r2SCAN+rVV10 gives Ga$_{3}$Se$_{4}$ in #10 a density ρ of 4.90 g/cm3, an energy relative to competing phases of 29 meV per atom and a cohesive energy E$_{c}$ of 3.50 eV/atom.